SrO2 (space group No. 139)
functional: r2SCAN
lattice parameter a: 3.538 angstrom
theoretical density: 4.755 g/cm^3
average nearest-neighbor distance: 1.857 angstrom
average distance between Sr and its 10 nearest neighbours: 2.607 angstrom
measured: a = 5.03 Å (CaC2 type, larger face-centred tetragonal cell), density = 4.71 g/cm³ (tetragonal, X-ray density)